Calculated properties

- IrZrSi [#189]: r2SCAN volume of the unit cell (Z = 3) 143.7 Å³
- In5Mn4Fe [#123]: PBEsol volume of the unit cell 161.9 Å³, number of atoms in the cell 10, volume per atom 16.19 Å³